Simulation summary

Compound & Space group & Case & Functional & Remark & Result \\
\hline
Sn$_2$In$_6$AgAu$_7$ & #25 & Zn incorporated on the Sn sublattice (next to 2 Ag and 5 Au), 1-in-4 replacement & HSE06 & - & D(E) averaged from about 0.4 eV below to about 0.4 eV above E$_F$ 0.280 states/eV per atom \\
AlPdHf$_2$ & #129 & - & r²SCAN & - & N(E$_F$) 0.57 per eV per atom \\
Ti$_6$Si$_2$B & #189 & dilute Al impurity & r²SCAN & it replaces Si; with a chemical potential of -2.23 eV for the replaced atom & solution energy E$_{sol}$ (elemental solute reference) -0.70 eV \\
Cu$_5$La & #216 & - & WC & - & D(E) averaged from about 0.2 eV below to about 0.2 eV above E$_F$ 0.508 states/eV per atom \\
Zn$_3$Ti$_5$ & #65 & - & HSE06 & - & D(E) averaged from about 0.2 eV below to about 0.2 eV above E$_F$ 0.572 states/eV per atom \\
stannite-type silver zinc tin sulfide & - & Sb incorporated on the Sn sublattice, under the most favorable growth conditions for the defect & r2SCAN with HSE06 band edges & - & energy of formation for net charge +1 with the electron chemical potential at the VBM 0.10 eV; energy of formation for net charge 0 with the electron chemical potential at the VBM 0.89 eV; energy of formation for net charge -1 with the electron chemical potential at the VBM 2.10 eV \\
BeMgGeO$_4$ & #82 & - & r2SCAN shifted to the HSE06 gap & - & refractive index in the long-wavelength limit 1.67; high-frequency dielectric constant ε$_∞$ 2.80; refractive index n (λ = 589 nm) 1.69; long-wavelength Δn 0.002; birefringence at a wavelength of 589 nm 0.001; constringence 59 \\
Cmce Bi2TeO6(010) on Cm AlGa3N4(010) [wurtzite (11-20)] & - & - & r2SCAN+rVV10 with HSE06 band edges & - & VBO (film relative to the substrate) -0.444 eV; CBO (film relative to the substrate) -1.21 eV \\